When SnMg$_{2}$GeN$_{4}$ in I-4 is calculated with B3LYP, the bulk elastic modulus is 141 GPa.

When OsKRbO$_{2}$F$_{4}$ in Cm is calculated with SevenNet-0 (machine-learned potential), the bulk elastic modulus is 26 GPa.

We ran r2SCAN on Y3MgRh4 in R-3m and found that its bulk elastic modulus is 117 GPa.

When SnNi$_{2}$Er$_{6}$ in Immm is calculated with r2SCAN, the bulk elastic modulus is 64 GPa.